| Crystal | Space group | Case | Functional | Result |
|---|---|---|---|---|
| Bi4Au2Ba | P4_2/mnm | - | r2SCAN+rVV10 | enthalpy of formation -0.3 eV per atom |
| lanthanum oxyorthosilicate (La2SiO5) | C2/c | at 600 K | r²SCAN | median phonon mean free path for heat conduction 3.6 nm; median velocity of the phonons responsible for heat conduction 2.1 km/s; median τ_ph (heat carriers) 1.5 ps |